Calculated properties

At the PET-OMAD-S (machine-learned potential) level, RuIrGa2 (P4/mmm) shows an orientation-averaged linear thermal expansion coefficient αL(300 K) of 10.64 ppm/K, a Grüneisen parameter at 300 K of 2.367, a Cp at 300 K of 96.52 J/(mol K) and a 298.15 K entropy of 133.24 J/(mol K).
According to r2SCAN+rVV10, Zn2CdMg2Se5 (Imm2, orthorhombic) has a Cv (T = 50 K) of 84 J/(mol K), a Cv (T = 100 K) of 159 J/(mol K), a Cv (T = 200 K) of 218 J/(mol K), a Cv (T = 298 K) of 234 J/(mol K), a Cv (T = 600 K) of 245 J/(mol K) and a Cv (T = 1000 K) of 248 J/(mol K).
At the DFT-r2SCAN level, Hf2Ru5B2As (P4/mbm) shows an energy above hull (E_hull) of 0.0 meV/atom, an atomization energy per atom of 6.65 eV/atom, a total DOS at the Fermi energy of 0.30 per eV per atom, an unrenormalized Sommerfeld coefficient γ0 of 7.0 mJ/(mol K²), a density of 12.1 g cm⁻³ and a formation energy per atom including spin-orbit coupling of -0.709 eV/atom.
According to r2SCAN+U, CrTiO3 (P1) has a Cv (T = 50 K) of 5.0 J/(mol K), a Cv (T = 100 K) of 25.0 J/(mol K), a Cv (T = 200 K) of 67.5 J/(mol K), a Cv (T = 298 K) of 91.5 J/(mol K), a Cv (T = 600 K) of 115.0 J/(mol K) and a Cv (T = 1000 K) of 121.0 J/(mol K).
According to r2SCAN+U, V2TiO6 (Cm, monoclinic) has a Cv (T = 50 K) of 13.5 J/(mol K), a Cv (T = 100 K) of 52.2 J/(mol K), a Cv (T = 200 K) of 122.4 J/(mol K), a Cv (T = 298 K) of 162.0 J/(mol K), a Cv (T = 600 K) of 204.3 J/(mol K) and a Cv (T = 1000 K) of 216.9 J/(mol K).
At the DFT-r2SCAN level, Ag2La6O (P21/c, monoclinic) shows an energy above hull (E_hull) of 47 meV/atom, an atomization energy per atom of 4.33 eV/atom, a total DOS at the Fermi energy of 0.85 per eV per atom, an unrenormalized Sommerfeld coefficient γ0 of 17.91 mJ/(mol K²) and a density of 6.60 g cm⁻³.
At the DFT-r2SCAN level, RhCo5 (Amm2, orthorhombic) shows an energy above hull (E_hull) of 45 meV/atom, an atomization energy per atom of 4.81 eV/atom, a total DOS at the Fermi energy of 0.75 per eV per atom, an unrenormalized Sommerfeld coefficient γ0 of 10.68 mJ/(mol K²) and a density of 9.70 g cm⁻³.
According to DFT-r2SCAN, Mg3RuPd2Sn3 (P-62m) has an energy above hull (E_hull) of 8 meV/atom, an atomization energy per atom of 3.70 eV/atom, a total DOS at the Fermi energy of 0.38 per eV per atom, an unrenormalized Sommerfeld coefficient γ0 of 8.19 mJ/(mol K²), a density of 7.39 g cm⁻³ and a formation energy per atom including spin-orbit coupling of -0.428 eV/atom.